Computed values

formula & space group & functional & remark & net moment per formula unit [μB] \\
\hline
Y2Hf3Os3Ir2 & P4mm & DFT (PBE) & - & 0.00 \\
monoclinic PaYK$_2$S$_4$ & P2/m & r2SCAN+rVV10 & - & 0.00 \\
tetragonal Ba$_5$OS$_4$ & I4 & r2SCAN meta-GGA & - & 0.00 \\
trigonal CrDyTeO$_6$ & P$\bar{3}$1c & r2SCAN+U & 4f moments left out & 0.00 \\
cubic ZnNi$_7$ & Fm$\bar{3}$m & DFT (PBEsol) & - & 3.26 \\
triclinic Zn$_4$Cu$_7$Ge & P1 & r2SCAN meta-GGA & - & 0.00 \\
tetragonal Ag$_3$GeS$_4$ & I$\bar{4}$2m & r2SCANh & - & 0.00 \\
D019 Co$_3$Mo & P6$_3$/mmc & vdW-DF-cx & other calculations of this phase find no net moment & 0.69 \\
hexagonal AuCeSi & P6$_3$mc & TM & another spin order may be lower & 1.03 \\
monoclinic ZnCu$_3$Ni$_9$V$_3$ & P2$_1$/m & r2SCAN meta-GGA & - & 0.00 \\
hexagonal LuLiSi & P$\bar{6}$2m & r2SCAN meta-GGA & - & 0.00 \\
tetragonal Zn$_2$MnPbBaAs$_2$O$_2$ & I4mm & r2SCAN meta-GGA & another spin order may be lower & 4.89 \\
tetragonal WMnSr$_2$O$_6$ & I4/m & r2SCAN meta-GGA & not the ground state & 5.0 \\
orthorhombic Ag$_2$Tl$_2$TeS & Pmc2$_1$ & r2SCAN+rVV10 & - & 0.00 \\
orthorhombic BiRuO$_4$ & Cmcm & r2SCAN meta-GGA & other calculations of this phase find no net moment & 1.06 \\
monoclinic Sc$_5$Lu$_7$O$_{18}$ & Pm & HSE06 hybrid DFT & - & 0.00 \\
AgCo4MnTe2Se6 & R3m & HSE06 hybrid DFT & another spin order may be lower & 4.04 \\
monoclinic Ru$_3$CsO$_6$ & P2$_1$/m & r2SCAN meta-GGA & the magnetic order is undecided & 0.00 \\
perovskite gadolinium orthogallate & - & PBE0 & - & 0.00 \\
orthorhombic GaInS$_3$ & Cmc2$_1$ & HSE06+D3 & - & 0.00 \\
CoCuGe$_{2}$Mn$_{2}$ & P$\bar{6}$m2 & DFT (PBEsol) & another spin order may be lower & 5.92 \\
monoclinic AuPd$_5$Mn$_4$ & C2/m & r2SCAN meta-GGA & - & 0.00 \\
TiCl3 & R32 & DFT (PBE) & - & 0.00 \\
cubic VCaO$_3$ & Pm$\bar{3}$m & DFT (PBEsol) & doubtful: the k-mesh, or the interpolation on it, may be too coarse & 0.27 \\
hexagonal Sn$_5$Ni$_3$Rb & P6/mmm & DFT (PBE) & - & 0.00 \\
monoclinic Pt$_2$VSe$_4$Te$_2$ & C2/m & TPSS & another spin order may be lower & 1.63 \\
triclinic AlOHF$_2$ & P1 & r2SCAN meta-GGA & - & 0.00 \\
TaCrPt2 & P4/mmm & r2SCAN meta-GGA & - & 2.30 \\
Ti15VO24 & P1 & r2SCAN+U & - & 0.00 \\
orthorhombic N$_3$S$_4$Cl & Cmcm & r2SCAN+D4 & - & 0.00 \\
monoclinic FeAg$_2$TeO$_6$ & P2$_1$/c & r2SCAN+U & - & 1.0 \\
rhombohedral PdMn & R$\bar{3}$m & DFT (PBEsol) & not the ground state & 4.19 \\